Calculated properties

RuIrNi₂Al₄ in Pmm2 by PBEsol => conventional cell volume 100.5 Å³, number of formula units Z 1
AgCuZnSnTe4 in I-4 by r²SCAN => volume of the conventional unit cell 486.4 Å³, number of formula units Z 2
Li2MgCdBiSb in Pmm2 by r²SCAN => cell volume V 152.8 Å³, number of formula units Z 1
CdTe (cadmium telluride) in P6₄22 by PBE+D3 => volume of the conventional unit cell 183.5 Å³, number of atoms in the cell 6, volume per atom 30.58 Å³
Xe (xenon) in Im-3m by r2SCAN+D3(BJ) => cell volume V (2 atoms) 125.4 Å³
BaAgZn₆ in P4/mmm by PET-OMat-S (machine-learned potential) => conventional cell volume (8 atoms) 170.5 Å³, volume per atom 21.32 Å³
BaNi₂Ga in R-3m by r²SCAN => volume of the conventional unit cell (hexagonal axes) 249.4 Å³, number of formula units Z 3, volume per atom 20.78 Å³
LiBa₂ScSi₂ in P-4m2 by r²SCAN => cell volume V 169.4 Å³, number of atoms in the cell 6, volume per atom 28.24 Å³